Computed values

| Compound | Space group | Functional | Result |
|---|---|---|---|
| Hg<sub>3</sub>S<sub>2</sub>Se | Cmc2<sub>1</sub>, #36 | DFT-r2SCAN | conventional cell volume 652.3 Å³; number of atoms in the cell 24; volume per atom 27.18 Å³ |
| rubidium bismuth fluoride Rb<sub>2</sub>BiF<sub>5</sub> | P4/mmm, #123 | DFT-r2SCAN | conventional cell volume (Z = 1) 193.9 Å³; volume per atom 24.24 Å³ |
| wurtzite InN | P63mc | DFT-PBE | unit cell volume (Z = 2) 64.37 Å³ |
| HfSi2O6 | C222 | PET-MAD-S 1.6+D3(BJ) (machine-learned potential) | unit cell volume (18 atoms) 301.4 Å³ |
| Nb2WSiGe | Pmc21 | HISS+SOC | conventional cell volume (Z = 2) 154.2 Å³; volume per atom 15.42 Å³ |
| CoNi2Ge6 | Immm | DFT-PBE | unit-cell volume (Z = 2) 281.1 Å³; volume per atom 15.62 Å³ |
| plutonium magnesium boride Pu<sub>2</sub>MgB<sub>2</sub> | P-3m1, #164 | DFT-PBE | conventional cell volume 164.3 Å³; number of atoms in the cell 10 |
| SiC | Imm2 | DFT-PBE | unit cell volume (Z = 6) 129.1 Å³; volume per atom 10.76 Å³ |
| K-Sr-In compound K<sub>2</sub>SrIn | P4/mmm, #123 | HISS+SOC | conventional cell volume 208.3 Å³; number of atoms in the cell 4; volume per atom 52.07 Å³ |
| Ge<sub>9</sub>C | R3m, #160 | HISS | unit-cell volume (hexagonal axes, 30 atoms) 608.2 Å³; volume per atom 20.27 Å³ |
| silica | I4/mcm, #140 | DFT-PBE | cell volume V (12 atoms) 178.4 Å³ |
| lead zirconium oxide Pb<sub>2</sub>ZrO<sub>4</sub> | I4/mmm, #139 | r²SCAN+rVV10 | unit cell volume 222.2 Å³; number of atoms in the cell 14 |
| B20 MnSi | P213 | SCAN | unit-cell volume 93.84 Å³; number of atoms in the cell 8 |
| CoO2 | C2/m | r²SCAN+U | volume of the unit cell (24 atoms) 251.0 Å³ |
| Sr<sub>2</sub>TeF<sub>2</sub> | I4/mmm, #139 | DFT-r2SCAN | conventional cell volume (Z = 2) 228.2 Å³; volume per atom 22.82 Å³ |
| Ca-Al-Sn compound CaAl<sub>2</sub>Sn<sub>2</sub> | P-3m1, #164 | DFT-r2SCAN | volume of the conventional unit cell 131.4 Å³; number of atoms in the cell 5 |